DFT results

Q: What does DFT (PBE) give for germanium (Ge) (space group Fmmm)?
A: The cell volume is 309.6 Å³, the number of atoms in the cell is 16 and the volume per atom is 19.35 Å³.

Q: What does DFT (r2SCAN) give for Pt2Ga2O7 (platinum gallium oxide) (space group P2/m)?
A: The cell volume (Z = 4) is 485.8 Å³.

Q: What does hybrid DFT (HSE06) give for Sr3AsIBr2 (space group P4/mmm)?
A: The cell volume is 258.0 Å³, the number of atoms in the cell is 7 and the volume per atom is 36.85 Å³.

Task: estimate the PET-OMat-S (machine-learned potential) result for AlGa3SeTe5 (space group Cm).
Answer: cell volume 646.3 Å³ and number of atoms in the cell 20

Task: estimate the DFT (PBEsol) result for CrNiAs (chromium nickel arsenide) (space group P-62m).
Answer: cell volume (9 atoms) 115.2 Å³ and volume per atom 12.80 Å³

Task: estimate the r2SCAN-L result for Al4GaPAs4 (space group Imm2).
Answer: cell volume 446.2 Å³ and number of formula units Z 2

Task: estimate the PET-OMAD-S (machine-learned potential) result for Al3InAs4 (aluminum indium arsenide) (space group P-43m).
Answer: cell volume (8 atoms) 192.9 Å³

Task: estimate the PBEsol+D3(BJ) result for CdZn2Se3 (space group Imm2).
Answer: cell volume (12 atoms) 287.2 Å³ and volume per atom 23.93 Å³

Q: What does DFT (r2SCAN) give for In3AlGa12Sr2Ba2 (space group I4mm)?
A: The cell volume is 935.9 Å³, the number of atoms in the cell is 40 and the volume per atom is 23.40 Å³.

Task: estimate the DFT (PBE) result for GaAl5As4Sb2 (space group Cm).
Answer: cell volume 613.4 Å³, number of formula units Z 2 and volume per atom 25.56 Å³

Q: What does hybrid DFT (HSE06) give for CaYRh2 intermetallic (space group Cmmm)?
A: The cell volume is 159.2 Å³ and the number of formula units Z is 2.

Task: estimate the r2SCAN+rVV10 result for La3P (space group Pnma).
Answer: cell volume (16 atoms) 468.6 Å³

Q: What does DFT (r2SCAN) give for Na2SiO6 (space group P321)?
A: The cell volume (9 atoms) is 106.5 Å³.

Task: estimate the DFT (r2SCAN) result for CsLiY2O4 (space group P63mc).
Answer: cell volume 254.1 Å³ and number of formula units Z 2

Q: What does DFT (r2SCAN) give for Y3Mn5Fe (space group P1)?
A: The cell volume (Z = 2) is 351.9 Å³ and the volume per atom is 19.55 Å³.

Task: estimate the r2SCAN+rVV10 result for C4H8CuN2O4 (space group P21/c).
Answer: cell volume (76 atoms) 607.2 Å³

Task: estimate the DFT (PBEsol) result for Cr3FeCo4 intermetallic (space group Fmm2).
Answer: cell volume 327.7 Å³, number of atoms in the cell 32 and volume per atom 10.24 Å³

Q: What does PET-MAD-S 1.6 (machine-learned potential) give for Ta2Al3Pb intermetallic (space group Fmmm)?
A: The cell volume (Z = 4) is 527.9 Å³.

Task: estimate the BLYP result for CsCdInTe3 (cesium cadmium indium telluride) (space group C2/c).
Answer: cell volume (Z = 16) 4420 Å³

Task: estimate the MACE-MPA-0+D3(BJ) (machine-learned potential) result for bismuth selenide chloride (BiSeCl) (space group Pnma).
Answer: cell volume (12 atoms) 332.4 Å³

Q: What does DFT (r2SCAN) give for TaNiP2 (space group P63/mmc)?
A: The cell volume (8 atoms) is 111.8 Å³.

Task: estimate the r2SCAN+rVV10 result for Hf2CO2 (space group P-3m1).
Answer: cell volume (Z = 1) 57.90 Å³ and volume per atom 11.58 Å³

Task: estimate the PET-OMat-S (machine-learned potential) result for Ta2CoSi2 (tantalum cobalt silicide) (space group Immm).
Answer: cell volume (Z = 2) 141.0 Å³ and volume per atom 14.10 Å³

Task: estimate the SevenNet-0 (machine-learned potential) result for ZrTi2O6 (space group C2).
Answer: cell volume (18 atoms) 374.8 Å³

Q: What does DFT (PBEsol) give for LaRh2InSb (lanthanum rhodium indium antimonide) (space group I4mm)?
A: The cell volume is 215.1 Å³ and the number of atoms in the cell is 10.

Q: What does DFT (r2SCAN) give for BeZn3Se4 (beryllium zinc selenide) (space group P-43m)?
A: The cell volume is 170.0 Å³ and the number of atoms in the cell is 8.

Q: What does DFT (PBEsol) give for WAg intermetallic (space group Cmmm)?
A: The cell volume is 64.58 Å³ and the number of atoms in the cell is 4.

Q: What does SevenNet-l3i5 (machine-learned potential) give for CrFeTe2 (space group P-3m1)?
A: The cell volume (4 atoms) is 81.92 Å³.

Task: estimate the DFT (r2SCAN) result for Ti2Co3RhIn2 (space group Pn-3m).
Answer: cell volume (Z = 2) 232.8 Å³ and volume per atom 14.55 Å³

Q: What does DFT (PBE) give for GaAlNAs (space group P3m1)?
A: The cell volume is 66.34 Å³ and the number of formula units Z is 1.

Task: estimate the DFT (r2SCAN) result for C40 tantalum disilicide (space group P6422).
Answer: cell volume 129.7 Å³ and number of atoms in the cell 9

Task: estimate the hybrid DFT (HSE06) result for Ti2TaNbRu4 intermetallic (space group P4/mmm).
Answer: cell volume 119.2 Å³ and number of formula units Z 1